DFT results

Q: What does DFT-r2SCAN give for Ca6Al2Bi [Immm]?
A: The formation energy is -0.38 eV per atom.

Task: estimate the r2SCANh result for Sr₁₆Ca₇AlVW₇O₄₈ [P1, triclinic].
Answer: formation energy -3.04 eV per atom

Task: estimate the r2SCAN+rVV10 result for RbYZnCl₆ [P-31c, trigonal].
Answer: formation energy -2.18 eV per atom

Task: estimate the LAK result for Ba₂ZnV₂O₈ [P2₁/c, monoclinic].
Answer: formation energy -2.89 eV per atom

Q: What does r2SCAN+rVV10 give for OsSi [F-43m]?
A: The formation energy is 0.73 eV per atom.
When OsSi (P213) is measured, the formation enthalpy is -65.2 kJ/mol (298 K).

Q: What does DFT-r2SCAN give for YPt4Ge12 [Im-3]?
A: The formation energy is -0.34 eV per atom.

Q: What does DFT-HSE06 give for Ag₃InP₂O₈ [C2/m, monoclinic]?
A: The formation energy is -1.63 eV per atom.

Q: What does DFT-r2SCAN give for LiHgN [F-43m]?
A: The formation energy is 0.34 eV per atom.